Computed values

According to r2SCAN, HfU$_{2}$ in P6/mmm has a cell volume of 60.94 Å³ and a number of formula units Z of 1. At the MACE-MPA-0 (machine-learned potential) level, TaAlB in Cmcm shows a cell volume (Z = 4) of 151.4 Å³ and a volume per atom of 12.61 Å³. According to PET-OMat-S (machine-learned potential), WTaSi$_{4}$ in Cmmm has a cell volume of 170.5 Å³, a number of formula units Z of 2 and a volume per atom of 14.21 Å³. At the HSE06 level, Al$_{2}$CuAgSe$_{4}$ in I$\bar{4}$2m shows a cell volume of 372.4 Å³, a number of atoms in the cell of 16 and a volume per atom of 23.28 Å³. According to PBE, GeSb$_{2}$Se$_{2}$Te$_{2}$ in F222 has a cell volume of 841.2 Å³ and a number of atoms in the cell of 28. At the PBEsol level, AlGa$_{5}$PN$_{5}$ in Cm shows a cell volume (Z = 2) of 299.2 Å³. At the r2SCAN level, Ru$_{3}$WSi$_{2}$ in P4/mmm shows a cell volume (6 atoms) of 78.81 Å³ and a volume per atom of 13.13 Å³. At the r²SCAN+rVV10 level, CoLuBN in P4/nmm shows a cell volume (Z = 2) of 84.44 Å³ and a volume per atom of 10.55 Å³.